Compound, Symmetry, Theory, Result
CsScP₂Se₃S₄, "C2, no. 5", r2SCAN+rVV10 shifted to the HSE06 gap, zero-frequency electronic refractive index 2.29; high-frequency relative permittivity 5.23; n(589 nm) 2.43; Δn(λ → ∞) 0.146; birefringence value (Δn) at λ = 589 nm 0.208; direct absorption onset at α = 1 μm⁻¹ 2.95 eV
RbLiPbBr4, P21/m, r2SCAN+rVV10 shifted to the HSE06 gap, zero-frequency electronic refractive index 1.94; high-frequency relative permittivity 3.77; n(589 nm) 2.01; Δn(λ → ∞) 0.087; birefringence value (Δn) at λ = 589 nm 0.095; constringence 20
YScN2, R-3m, r2SCAN shifted to the HSE06 gap, zero-frequency electronic refractive index 2.93; high-frequency relative permittivity 8.58; n(589 nm) 3.37; Δn(λ → ∞) 0.020; birefringence value (Δn) at λ = 589 nm 0.026; direct absorption onset at α = 1 μm⁻¹ 1.71 eV
CsCrGe₂Cl₈, "P-3, no. 147", r2SCAN+U+rVV10 shifted to the HSE06 gap, zero-frequency electronic refractive index 1.97; high-frequency relative permittivity 3.87; n(589 nm) 2.04; Δn(λ → ∞) 0.046; birefringence value (Δn) at λ = 589 nm 0.066; constringence 19